Task: estimate the r²SCAN result for the (100) surface of Ni2MnGa in I4/mmm.
Answer: E_surf 1.92 J/m2

Q: What does r²SCAN give for monoclinic CaYO2(O2) in Cm?
A: The energy above the hull (EAH) is 104 meV/atom, the energy of cohesion is 5.52 eV per atom and the crystallographic density Dx is 3.84 g cm⁻³.

Task: estimate the r2SCAN with HSE06 band edges result for Hf on InP (110) (remark: this method failed a lab check: a barrier's change between two contacts on one III–V crystal; this method failed a lab check: a barrier's change between two nitrides or other such compounds on Si or Ge).
Answer: n-type SBH 0.317 eV and p-type SBH 1.02 eV

Q: What does r2SCAN+rVV10 give for monoclinic Hf2TaSe6 in C2/m?
A: The interband part of Im ε(ω) at a photon energy of 0.5 eV is 1.3, the interband part of Im ε(ω) at a photon energy of 0.75 eV is 1.6, the interband part of Im ε(ω) at a photon energy of 1 eV is 0.69, the interband part of Im ε(ω) at a photon energy of 1.25 eV is 2.5, the interband part of Im ε(ω) at a photon energy of 1.5 eV is 6.1 and the interband part of Im ε(ω) at a photon energy of 2 eV is 15.

Task: estimate the r2SCAN+rVV10 result for the (001) orthorhombic stannous sulfate surface in Pnma (2 O termination above Sn and S).
Answer: computed electronic band gap of the surface 4.46 eV

Task: estimate the r2SCAN+rVV10 result for trigonal BaLaRh2Sb2 in P-3m1.
Answer: mean Ba Bader volume 27.8 Å^3, mean La Bader volume 22.2 Å^3, mean Rh Bader volume 25.7 Å^3 and mean Sb Bader volume 29.8 Å^3

Q: What does PBEsol give for rhombohedral BeZn4Te5 in R3m?
A: The elastic modulus C13 is 29.42 GPa, the elastic modulus C33 is 100.8 GPa, the elastic modulus C44 is 23.08 GPa, the Poisson's ratio from the Hill-averaged bulk and shear moduli is 0.285, the isotropic aggregate VP is 3.924 km s⁻¹ and the polycrystalline shear wave velocity is 2.151 km s⁻¹.

Task: estimate the r²SCAN result for BiIn2RuO8 in Cmmm.
Answer: bulk modulus B 173 GPa

Task: estimate the r²SCAN result for orthorhombic Rb2PdRh2S4 in Fmmm.
Answer: Vzz(S) 5.44 ×10²¹ V/m², asymmetry parameter of the electric field gradient at S 0.56, magnitude of the S quadrupole coupling constant 9.13 MHz and highest nuclear quadrupole resonance frequency of sulfur 4.80 MHz

Q: What does r²SCAN give for tetragonal CaLa5Zn4 in P4/mmm?
A: The log-log slope of magnetic moment versus volume is 1.82 and the incompressibility K is 35.5 GPa.

Q: What does vdW-DF2 give for monoclinic In3B2As2Sb3 in Cm (remark: doubtful: it includes the strain energy of another functional's geometry)?
A: The ΔEf is 0.31 eV per atom.

Task: estimate the r²SCAN result for tetragonal Ca2MgGaN in P4/mmm.
Answer: perceptual lightness L* 62, redness (a*) 10, b* -7 and CIELAB chroma 12